Calculated properties

At the DFT (LDA) level, Bi6YNa in P4/mmm, tetragonal (pressurized to 3 GPa) shows a DOS near E_F (about ±0.2 eV) of 0.462 states/eV per atom.
According to DFT-r2SCAN, D022 titanium trialuminide in I4/mmm, tetragonal (uniaxial strain ∥ [110]: +2%) has a DOS near E_F (about ±0.2 eV) of 0.437 states/eV per atom, an average v_F of 4.719 10⁵ m/s, an intraband plasma frequency ω_p (isotropic average) of 4.340 eV, a directionally averaged resistivity–mean free path product of 14.13 10⁻¹⁶ Ω m², a total energy per atom referenced to zero strain of 5.172 meV/atom and a uniaxial stress (tension positive) of 5.161 GPa.
According to DFT-PBE, zirconium monogermanide (10-10) in P63/mmc, hexagonal (6.6 Å thick layer) (remark: doubtful) has a DOS near E_F (about ±0.2 eV) of 0.386 states/eV per atom.
At the DFT-r2SCAN level, B2 ZrRu in Pm-3m (at 6 GPa) shows a DOS near E_F (about ±0.2 eV) of 0.257 states/eV per atom and an average v_F of 7.759 10⁵ m/s.
According to DFT (LDA), InAg2Mg in Fm-3m, cubic has a DOS near E_F (about ±0.2 eV) of 0.202 states/eV per atom and an average v_F of 13.99 10⁵ m/s.
According to DFT-r2SCAN, AgCd in Pm-3m (+1.2% uniaxial strain along [111]) has a DOS near E_F (about ±0.2 eV) of 0.241 states/eV per atom, an average v_F of 16.09 10⁵ m/s, an intraband plasma frequency ω_p (isotropic average) of 9.323 eV, an in-plane Drude plasma frequency of 9.284 eV, a Drude plasma energy ħω_p along the c axis of 9.402 eV and a directionally averaged resistivity–mean free path product of 9.037 10⁻¹⁶ Ω m².
At the optB88-vdW level, Bi2Rb in Fd-3m, cubic (in the KBi2 lattice) (remark: doubtful) shows a DOS near E_F (about ±0.2 eV) of 0.315 states/eV per atom.
According to DFT-r2SCAN, WVTa2C2 in P3m1, trigonal has a DOS near E_F (about ±0.2 eV) of 0.401 states/eV per atom, a polycrystalline shear modulus in the Voigt-Reuss-Hill approximation of 140.3 GPa, a VRH-averaged elastic modulus E of 359.1 GPa, a C11 of 495.4 GPa, a C12 of 165.3 GPa and a C13 of 156.2 GPa.
At the DFT-r2SCAN level, Zr3HfN4 in P4/mmm, tetragonal shows a DOS near E_F (about ±0.2 eV) of 0.306 states/eV per atom, a polycrystalline shear modulus in the Voigt-Reuss-Hill approximation of 160.0 GPa, a VRH-averaged elastic modulus E of 400.1 GPa, a C11 of 466.5 GPa, a C12 of 216.0 GPa and a C13 of 115.7 GPa.
At the DFT-PBE level, rock-salt lanthanum monoantimonide in Fm-3m, cubic (remark: doubtful) shows a DOS near E_F (about ±0.2 eV) of 0.127 states/eV per atom.
According to WC, AlTi2N MAX phase (+2.4% (0001) biaxial strain) has a DOS near E_F (about ±0.2 eV) of 0.485 states/eV per atom, a total energy per atom referenced to zero strain of 14.55 meV/atom and an average in-plane stress (σ_xx + σ_yy)/2 (tensile > 0) of 7.551 GPa.
According to DFT (LDA), Al2Ga2N3As in Cm, monoclinic (+1% (010) biaxial strain) has a DOS near E_F (about ±0.2 eV) of 0.066 states/eV per atom, a total energy per atom referenced to zero strain of 1.907 meV/atom and an average in-plane stress (σ_xx + σ_yy)/2 (tensile > 0) of 2.368 GPa.
According to PBE+D3(BJ), Ag3Sb in Pmm2 has a DOS near E_F (about ±0.2 eV) of 0.275 states/eV per atom and an average v_F of 9.226 10⁵ m/s.
According to DFT-PBEsol, TaSiC2 in P3m1 has a DOS near E_F (about ±0.2 eV) of 0.512 states/eV per atom, an average v_F of 3.210 10⁵ m/s, a polycrystalline shear modulus in the Voigt-Reuss-Hill approximation of 100.1 GPa, a VRH-averaged elastic modulus E of 258.8 GPa, a C11 of 376.9 GPa and a C12 of 125.2 GPa.
When K (Im-3m) is measured, the shear modulus is 1.3 GPa (bcc), the Young's modulus is 3.4 GPa, the C11 is 3.7 GPa (cubic, single crystal, 295 K) and the C12 is 3.14 GPa (A2, single crystal, 298 K, adiabatic). At the DFT-PBEsol level, bcc elemental potassium shows a DOS near E_F (about ±0.2 eV) of 0.750 states/eV per atom, an average v_F of 8.130 10⁵ m/s, a polycrystalline shear modulus in the Voigt-Reuss-Hill approximation of 1.29 GPa, a VRH-averaged elastic modulus E of 3.46 GPa, a C11 of 4.20 GPa and a C12 of 3.51 GPa.
According to DFT-r2SCAN, Re in Fm-3m has a DOS near E_F (about ±0.2 eV) of 0.780 states/eV per atom, an average v_F of 7.705 10⁵ m/s, an intraband plasma frequency ω_p (isotropic average) of 9.593 eV, a directionally averaged resistivity–mean free path product of 4.697 10⁻¹⁶ Ω m² and an E − E_hcp of 61.30 meV/atom.
At the PW91 level, hexagonal molybdenum monophosphide (uniaxial strain ∥ [0001]: -0.8%) shows a DOS near E_F (about ±0.2 eV) of 0.416 states/eV per atom, an average v_F of 5.880 10⁵ m/s, a total energy per atom referenced to zero strain of 1.146 meV/atom and a uniaxial stress (tension positive) of -2.926 GPa.
According to DFT-PBE, CdScGe in P63mc, hexagonal has a DOS near E_F (about ±0.2 eV) of 0.463 states/eV per atom.
At the DFT-PBEsol level, Al5CuMoTa in P4/mmm, tetragonal (-3% (001) biaxial strain) shows a DOS near E_F (about ±0.2 eV) of 0.303 states/eV per atom, a total energy per atom referenced to zero strain of 31.60 meV/atom and an average in-plane stress (σ_xx + σ_yy)/2 (tensile > 0) of -12.12 GPa.
At the DFT-r2SCAN level, Sn3C2Ge in P3m1, trigonal shows a DOS near E_F (about ±0.2 eV) of 0.127 states/eV per atom.
According to RPBE, NiAs-type scandium monotelluride in P63/mmc, hexagonal has a DOS near E_F (about ±0.2 eV) of 0.850 states/eV per atom and an average v_F of 2.814 10⁵ m/s.
According to LAK, Pt5Ca in P6/mmm, hexagonal has a DOS near E_F (about ±0.2 eV) of 0.546 states/eV per atom.
According to DFT-PBE, niobium(III) nitride in Fm-3m, cubic has a DOS near E_F (about ±0.2 eV) of 0.452 states/eV per atom and an average v_F of 8.684 10⁵ m/s.
At the rev-vdW-DF2 level, a 2D sheet of iron dibromide (bilayer, parallel stacking, Br over Fe) shows a DOS near E_F (about ±0.2 eV) of 0.940 states/eV per atom, a degree of spin polarisation around E_F of -100 % and a maximum site-projected spin moment of 3.452 μ_B.